In the lab, unstrained MnCoSi (TiNiSi type, Pnma) shows an ordered moment of 3 μB (for Mn, approximate). Within TM, TiNiSi-type MnCoSi (-2% uniaxial deformation along [010]) is found to have a density of states within about 0.4 eV of the Fermi level of 0.505 states/eV per atom, a spin polarisation near the Fermi level of -29.87 % and a largest spin moment on one atom of 3.068 μB.
SnGe [F-43m] was studied in LDA, where its density of states within about 0.4 eV of the Fermi level equals 0.044 states/eV per atom and its energy of mixing from Ge and Sn in the Fd-3m structure equals 44.97 meV/atom.
Within PBEsol, tetragonal Co3GaAl2 [I4/mmm] (ordered I4/mmm structure with 56% unlike-atom pairs) is found to have a density of states within about 0.4 eV of the Fermi level of 0.546 states/eV per atom and an energy relative to the P4/mmm order of 0.061 meV/atom.
Within AM05, La3IrPd2Sn3 [P-62m] is found to have a density of states within about 0.4 eV of the Fermi level of 0.492 states/eV per atom.
Within PBEsol, orthorhombic Hf3NbO8 [Cmmm] (+2% uniaxial deformation along [001]) (remark: doubtful: a missing or small moment may come from starting with too little spin, or none) is found to have a density of states within about 0.4 eV of the Fermi level of 0.398 states/eV per atom.
orthorhombic Y6Ir3CoNi2Zn3 [Imm2] was studied in LDA, where its density of states within about 0.4 eV of the Fermi level equals 0.667 states/eV per atom.
orthorhombic SnGe3Te4 [Amm2] was studied in HSE06, where its density of states within about 0.4 eV of the Fermi level equals 0.179 states/eV per atom.
Sr at the Bi position (SrBi) in tetragonal La2BiO2 [I4/mmm] (site fraction 1/5) was studied in r2SCAN, where its density of states within about 0.4 eV of the Fermi level equals 0.056 states/eV per atom.
Within HSE06, Se substituting for C (site 1 of 2) in TaNb2CN2 [P3m1] (1 in 8) is found to have a density of states within about 0.4 eV of the Fermi level of 0.243 states/eV per atom.
tetragonal Ba3Lu2O7 [I4/mmm] (under 6 GPa pressure) was studied in SG4, where its density of states within about 0.4 eV of the Fermi level equals 0.779 states/eV per atom.
Within HSE06, trigonal Pt12NbAl17 [P-31m] is found to have a density of states within about 0.4 eV of the Fermi level of 0.195 states/eV per atom.
hexagonal Ba2Cu2BiAs [P-6m2] (under 1 GPa pressure) was studied in LDA, where its density of states within about 0.4 eV of the Fermi level equals 0.236 states/eV per atom.